HgCd3O4 [Pmn21], at 300 K | r2SCAN | 50% quantile of the κL-weighted phonon frequency distribution: 65 cm⁻¹ | 90% quantile of the κL-weighted phonon frequency distribution: 150 cm⁻¹
Ca2CuO2F2 [I4/mmm], at 600 K | r2SCAN | 50% quantile of the κL-weighted phonon frequency distribution: 117 cm⁻¹ | 90% quantile of the κL-weighted phonon frequency distribution: 302 cm⁻¹
BaCdO₂ [Pnma, no. 62], T = 300 K | r2SCAN | 50% quantile of the κL-weighted phonon frequency distribution: 52 cm⁻¹ | 90% quantile of the κL-weighted phonon frequency distribution: 128 cm⁻¹
AuIn₃O₆ [P1̄, no. 2], T = 300 K | r2SCAN | 50% quantile of the κL-weighted phonon frequency distribution: 57 cm⁻¹ | 90% quantile of the κL-weighted phonon frequency distribution: 171 cm⁻¹
PdP₂O₇ [P2₁/c, no. 14], T = 600 K | r2SCAN | 50% quantile of the κL-weighted phonon frequency distribution: 57 cm⁻¹ | 90% quantile of the κL-weighted phonon frequency distribution: 173 cm⁻¹
wurtz-stannite Li₂CdSnS₄, T = 300 K | r2SCAN | 50% quantile of the κL-weighted phonon frequency distribution: 35 cm⁻¹ | 90% quantile of the κL-weighted phonon frequency distribution: 97 cm⁻¹
TiOBr [Pmmn, no. 59], T = 300 K | r2SCAN+U+rVV10 | 50% quantile of the κL-weighted phonon frequency distribution: 75 cm⁻¹ | 90% quantile of the κL-weighted phonon frequency distribution: 334 cm⁻¹
Lu₆IrO₁₂ [R3̄, no. 148], T = 300 K | r2SCAN | 50% quantile of the κL-weighted phonon frequency distribution: 52 cm⁻¹ | 90% quantile of the κL-weighted phonon frequency distribution: 143 cm⁻¹